{"compound": "TiPdPb", "space_group": "F-43m", "method": "PET-OMAD-S (machine-learned potential)", "lowest optical phonon at the zone centre (negative if imaginary) [cm⁻¹]": 164.7, "mean linear thermal expansion coefficient at 300 K [10⁻⁶/K]": 7.575, "mean Grüneisen parameter at 300 K": 1.298, "heat capacity at constant pressure at 300 K [J/(mol K)]": 72.00, "entropy at 298.15 K [J/(mol K)]": 110.88}
{"compound": "ordered AlAs0.2Sb0.8", "space_group": "I-4m2", "method": "DFT (r2SCAN)", "lowest optical phonon at the zone centre (negative if imaginary) [cm⁻¹]": 54.22, "mean linear thermal expansion coefficient at 300 K [10⁻⁶/K]": 3.844, "mean Grüneisen parameter at 300 K": 0.510, "heat capacity at constant pressure at 300 K [J/(mol K)]": 45.24, "entropy at 298.15 K [J/(mol K)]": 63.78}
{"compound": "Co2AlSi2", "space_group": "P-3m1", "method": "PET-OMAD-S (machine-learned potential)", "lowest optical phonon at the zone centre (negative if imaginary) [cm⁻¹]": 219.1, "mean linear thermal expansion coefficient at 300 K [10⁻⁶/K]": 9.262, "thermal expansion coefficient across the c axis at 300 K [10⁻⁶/K]": 12.57, "thermal expansion coefficient along the c axis at 300 K [10⁻⁶/K]": 2.637, "mean Grüneisen parameter at 300 K": 1.682, "heat capacity at constant pressure at 300 K [J/(mol K)]": 107.60}
{"compound": "Sr2Sn", "space_group": "Fm-3m", "method": "PET-OMAD-S (machine-learned potential)", "lowest optical phonon at the zone centre (negative if imaginary) [cm⁻¹]": 104.8, "mean linear thermal expansion coefficient at 300 K [10⁻⁶/K]": 2.418, "mean Grüneisen parameter at 300 K": 0.176, "heat capacity at constant pressure at 300 K [J/(mol K)]": 73.71, "entropy at 298.15 K [J/(mol K)]": 146.43}
{"compound": "TiFeCoAl", "space_group": "F-43m", "method": "DFT (r2SCAN)", "lowest optical phonon at the zone centre (negative if imaginary) [cm⁻¹]": 285.6, "mean linear thermal expansion coefficient at 300 K [10⁻⁶/K]": 6.942, "mean Grüneisen parameter at 300 K": 1.451, "heat capacity at constant pressure at 300 K [J/(mol K)]": 86.40, "entropy at 298.15 K [J/(mol K)]": 81.60}
{"compound": "TaVC2", "space_group": "Pmmn", "method": "DFT (PBEsol)", "lowest optical phonon at the zone centre (negative if imaginary) [cm⁻¹]": 123.2, "mean linear thermal expansion coefficient at 300 K [10⁻⁶/K]": 6.283, "mean Grüneisen parameter at 300 K": 2.012, "heat capacity at constant pressure at 300 K [J/(mol K)]": 73.84, "entropy at 298.15 K [J/(mol K)]": 72.96}
{"compound": "Ca3S2Se", "space_group": "Immm", "method": "DFT (r2SCAN)", "lowest optical phonon at the zone centre (negative if imaginary) [cm⁻¹]": 126.9, "mean linear thermal expansion coefficient at 300 K [10⁻⁶/K]": 13.12, "mean Grüneisen parameter at 300 K": 1.429, "heat capacity at constant pressure at 300 K [J/(mol K)]": 141.90, "entropy at 298.15 K [J/(mol K)]": 181.08}
{"compound": "TiAl4", "space_group": "I4/mmm", "method": "PET-OMAD-S (machine-learned potential)", "lowest optical phonon at the zone centre (negative if imaginary) [cm⁻¹]": 75.84, "mean linear thermal expansion coefficient at 300 K [10⁻⁶/K]": 18.63, "mean Grüneisen parameter at 300 K": 2.001, "heat capacity at constant pressure at 300 K [J/(mol K)]": 117.20, "entropy at 298.15 K [J/(mol K)]": 131.10}
{"compound": "Mg3SSe2", "space_group": "Immm", "method": "DFT (PBEsol)", "lowest optical phonon at the zone centre (negative if imaginary) [cm⁻¹]": 106.9, "mean linear thermal expansion coefficient at 300 K [10⁻⁶/K]": 16.21, "mean Grüneisen parameter at 300 K": 1.684, "heat capacity at constant pressure at 300 K [J/(mol K)]": 142.80, "entropy at 298.15 K [J/(mol K)]": 184.68}
{"compound": "WRuRhPt", "space_group": "Pmmm", "method": "PET-OMAD-S (machine-learned potential)", "lowest optical phonon at the zone centre (negative if imaginary) [cm⁻¹]": 80.27, "mean linear thermal expansion coefficient at 300 K [10⁻⁶/K]": 7.700, "mean Grüneisen parameter at 300 K": 2.527, "heat capacity at constant pressure at 300 K [J/(mol K)]": 96.72, "entropy at 298.15 K [J/(mol K)]": 135.72}
{"compound": "MoNiSi2", "space_group": "P4/nmm", "method": "DFT (r2SCAN)", "lowest optical phonon at the zone centre (negative if imaginary) [cm⁻¹]": 143.9, "mean linear thermal expansion coefficient at 300 K [10⁻⁶/K]": 6.681, "mean Grüneisen parameter at 300 K": 1.514, "heat capacity at constant pressure at 300 K [J/(mol K)]": 85.84, "entropy at 298.15 K [J/(mol K)]": 85.96}
{"compound": "GeO2", "space_group": "Pa-3", "method": "DFT (PBEsol)", "lowest optical phonon at the zone centre (negative if imaginary) [cm⁻¹]": 176.0, "mean linear thermal expansion coefficient at 300 K [10⁻⁶/K]": 6.470, "mean Grüneisen parameter at 300 K": 1.499, "heat capacity at constant pressure at 300 K [J/(mol K)]": 52.98, "entropy at 298.15 K [J/(mol K)]": 42.60, "measured": "GeO2 (amorphous): linear thermal expansion coefficient = 7.7 10⁻⁶/K; GeO2 (hexagonal, P3121): heat capacity = 52.13 J/(mol K) (298 K); GeO2 (phase not stated): standard entropy = 39.7 J/(mol K) (298 K); GeO2 (rutile, P42/mnm): Grüneisen parameter = 1.166 (293 K, thermal, from Hill average bulk modulus, ultrasonic pulse)"}
{"compound": "Cu2MgSiS4", "space_group": "I-42m", "method": "DFT (PBEsol)", "lowest optical phonon at the zone centre (negative if imaginary) [cm⁻¹]": 83.21, "mean electronic relative permittivity": 6.850, "mean linear thermal expansion coefficient at 300 K [10⁻⁶/K]": 6.417, "mean Grüneisen parameter at 300 K": 0.818, "heat capacity at constant pressure at 300 K [J/(mol K)]": 174.56, "entropy at 298.15 K [J/(mol K)]": 219.92}
{"compound": "Ni2Sn3", "space_group": "P6_3/mmc", "method": "DFT (PBEsol)", "lowest optical phonon at the zone centre (negative if imaginary) [cm⁻¹]": 65.43, "mean linear thermal expansion coefficient at 300 K [10⁻⁶/K]": 13.06, "mean Grüneisen parameter at 300 K": 1.955, "heat capacity at constant pressure at 300 K [J/(mol K)]": 123.40, "entropy at 298.15 K [J/(mol K)]": 186.65}
{"compound": "MgCu2SnTe4", "space_group": "I-42m", "method": "DFT (PBEsol)", "lowest optical phonon at the zone centre (negative if imaginary) [cm⁻¹]": 43.79, "mean linear thermal expansion coefficient at 300 K [10⁻⁶/K]": 6.493, "mean Grüneisen parameter at 300 K": 0.711, "heat capacity at constant pressure at 300 K [J/(mol K)]": 192.56, "entropy at 298.15 K [J/(mol K)]": 335.60}
{"compound": "ScAgTe2", "space_group": "P-3m1", "method": "DFT (r2SCAN)", "lowest optical phonon at the zone centre (negative if imaginary) [cm⁻¹]": 52.42, "mean linear thermal expansion coefficient at 300 K [10⁻⁶/K]": 20.52, "thermal expansion coefficient across the c axis at 300 K [10⁻⁶/K]": 17.17, "thermal expansion coefficient along the c axis at 300 K [10⁻⁶/K]": 27.23, "mean Grüneisen parameter at 300 K": 2.281, "heat capacity at constant pressure at 300 K [J/(mol K)]": 101.20}
{"compound": "Hf2TiAlC4", "space_group": "Pmmm", "method": "DFT (PBEsol)", "lowest optical phonon at the zone centre (negative if imaginary) [cm⁻¹]": 127.9, "mean linear thermal expansion coefficient at 300 K [10⁻⁶/K]": 7.570, "mean Grüneisen parameter at 300 K": 1.859, "heat capacity at constant pressure at 300 K [J/(mol K)]": 154.16, "entropy at 298.15 K [J/(mol K)]": 145.60}
{"compound": "ZrAu", "space_group": "P4/nmm", "method": "DFT (PBEsol)", "lowest optical phonon at the zone centre (negative if imaginary) [cm⁻¹]": 93.23, "mean linear thermal expansion coefficient at 300 K [10⁻⁶/K]": 9.181, "mean Grüneisen parameter at 300 K": 1.895, "heat capacity at constant pressure at 300 K [J/(mol K)]": 49.54, "entropy at 298.15 K [J/(mol K)]": 79.18}
{"compound": "GaAl2P2N", "space_group": "Imm2", "method": "PET-OMAD-S (machine-learned potential)", "lowest optical phonon at the zone centre (negative if imaginary) [cm⁻¹]": 109.2, "mean linear thermal expansion coefficient at 300 K [10⁻⁶/K]": 4.307, "mean Grüneisen parameter at 300 K": 0.674, "heat capacity at constant pressure at 300 K [J/(mol K)]": 121.20, "entropy at 298.15 K [J/(mol K)]": 125.46}
{"compound": "MgYPdRh", "space_group": "F-43m", "method": "PET-OMAD-S (machine-learned potential)", "lowest optical phonon at the zone centre (negative if imaginary) [cm⁻¹]": 113.8, "mean linear thermal expansion coefficient at 300 K [10⁻⁶/K]": 13.14, "mean Grüneisen parameter at 300 K": 1.871, "heat capacity at constant pressure at 300 K [J/(mol K)]": 96.96, "entropy at 298.15 K [J/(mol K)]": 145.80}
{"compound": "HgCdSSe", "space_group": "Pmm2", "method": "DFT (PBEsol)", "lowest optical phonon at the zone centre (negative if imaginary) [cm⁻¹]": 28.99, "mean linear thermal expansion coefficient at 300 K [10⁻⁶/K]": 2.807, "mean Grüneisen parameter at 300 K": 0.321, "heat capacity at constant pressure at 300 K [J/(mol K)]": 95.12, "entropy at 298.15 K [J/(mol K)]": 173.52}
{"compound": "HfRuIrAl", "space_group": "F-43m", "method": "DFT (PBEsol)", "lowest optical phonon at the zone centre (negative if imaginary) [cm⁻¹]": 173.9, "mean linear thermal expansion coefficient at 300 K [10⁻⁶/K]": 6.398, "mean Grüneisen parameter at 300 K": 1.768, "heat capacity at constant pressure at 300 K [J/(mol K)]": 93.08, "entropy at 298.15 K [J/(mol K)]": 118.00}
{"compound": "Mg3BN3", "space_group": "P4/mmm", "system": "at 10 GPa", "method": "DFT (LDA)", "lowest optical phonon at the zone centre (negative if imaginary) [cm⁻¹]": 144.4, "mean linear thermal expansion coefficient at 300 K [10⁻⁶/K]": 7.613, "thermal expansion coefficient across the c axis at 300 K [10⁻⁶/K]": 8.158, "thermal expansion coefficient along the c axis at 300 K [10⁻⁶/K]": 6.522, "mean Grüneisen parameter at 300 K": 1.334, "heat capacity at constant pressure at 300 K [J/(mol K)]": 118.02}
{"compound": "Al2B4N5Sb", "space_group": "R3", "method": "PET-OMAD-S (machine-learned potential)", "lowest optical phonon at the zone centre (negative if imaginary) [cm⁻¹]": 217.1, "mean linear thermal expansion coefficient at 300 K [10⁻⁶/K]": 5.405, "mean Grüneisen parameter at 300 K": 1.158, "heat capacity at constant pressure at 300 K [J/(mol K)]": 171.2, "entropy at 298.15 K [J/(mol K)]": 117.97}
{"compound": "Ga2BP3", "space_group": "P3m1", "method": "DFT (PBEsol)", "lowest optical phonon at the zone centre (negative if imaginary) [cm⁻¹]": 74.83, "mean linear thermal expansion coefficient at 300 K [10⁻⁶/K]": 4.883, "thermal expansion coefficient across the c axis at 300 K [10⁻⁶/K]": 5.716, "thermal expansion coefficient along the c axis at 300 K [10⁻⁶/K]": 3.217, "mean Grüneisen parameter at 300 K": 0.743, "heat capacity at constant pressure at 300 K [J/(mol K)]": 122.10}
{"compound": "ordered RuGa0.5Al0.5", "space_group": "P4/mmm", "method": "PET-OMAD-S (machine-learned potential)", "lowest optical phonon at the zone centre (negative if imaginary) [cm⁻¹]": 134.9, "mean linear thermal expansion coefficient at 300 K [10⁻⁶/K]": 9.359, "mean Grüneisen parameter at 300 K": 2.025, "heat capacity at constant pressure at 300 K [J/(mol K)]": 46.54, "entropy at 298.15 K [J/(mol K)]": 57.86}
{"compound": "TaAu", "space_group": "Pmmn", "method": "PET-OMAD-S (machine-learned potential)", "lowest optical phonon at the zone centre (negative if imaginary) [cm⁻¹]": 96.68, "mean linear thermal expansion coefficient at 300 K [10⁻⁶/K]": 9.512, "mean Grüneisen parameter at 300 K": 2.438, "heat capacity at constant pressure at 300 K [J/(mol K)]": 49.64, "entropy at 298.15 K [J/(mol K)]": 84.94}
{"compound": "NbRuAs", "space_group": "F-43m", "method": "DFT (r2SCAN)", "lowest optical phonon at the zone centre (negative if imaginary) [cm⁻¹]": 200.9, "mean linear thermal expansion coefficient at 300 K [10⁻⁶/K]": 5.871, "mean Grüneisen parameter at 300 K": 1.595, "heat capacity at constant pressure at 300 K [J/(mol K)]": 69.69, "entropy at 298.15 K [J/(mol K)]": 85.11}
{"compound": "GaPS2Se2", "space_group": "P1", "method": "DFT (PBEsol)", "lowest optical phonon at the zone centre (negative if imaginary) [cm⁻¹]": 65.66, "mean electronic relative permittivity": 6.925, "mean linear thermal expansion coefficient at 300 K [10⁻⁶/K]": 14.06, "mean Grüneisen parameter at 300 K": 0.575, "heat capacity at constant pressure at 300 K [J/(mol K)]": 133.98, "entropy at 298.15 K [J/(mol K)]": 190.92}
{"compound": "InAlS2", "space_group": "Cc", "method": "PET-OMAD-S (machine-learned potential)", "lowest optical phonon at the zone centre (negative if imaginary) [cm⁻¹]": 45.67, "mean linear thermal expansion coefficient at 300 K [10⁻⁶/K]": 17.66, "mean Grüneisen parameter at 300 K": 1.084, "heat capacity at constant pressure at 300 K [J/(mol K)]": 90.92, "entropy at 298.15 K [J/(mol K)]": 139.56}
{"compound": "SnGe2SiO8", "space_group": "Cmmm", "method": "DFT (PBEsol)", "lowest optical phonon at the zone centre (negative if imaginary) [cm⁻¹]": 147.8, "mean electronic relative permittivity": 4.242, "mean linear thermal expansion coefficient at 300 K [10⁻⁶/K]": 5.294, "mean Grüneisen parameter at 300 K": 1.202, "heat capacity at constant pressure at 300 K [J/(mol K)]": 206.9, "entropy at 298.15 K [J/(mol K)]": 166.9}
{"compound": "chalcopyrite copper gallium diselenide (CuGaSe2)", "space_group": "I-42d", "system": "under an applied pressure of 1 GPa", "method": "DFT (r2SCAN)", "lowest optical phonon at the zone centre (negative if imaginary) [cm⁻¹]": 62.58, "mean linear thermal expansion coefficient at 300 K [10⁻⁶/K]": 8.165, "mean Grüneisen parameter at 300 K": 0.986, "heat capacity at constant pressure at 300 K [J/(mol K)]": 94.92, "entropy at 298.15 K [J/(mol K)]": 143.12, "measured": "CuGaSe2 (chalcopyrite, I-42d) at ambient pressure: linear thermal expansion coefficient = 5 10⁻⁶/K (along c)"}